First-principles data

According to DFT-r2SCAN, SnZr2Th (Cmcm) has a cell volume per atom of 27 Å³ per atom.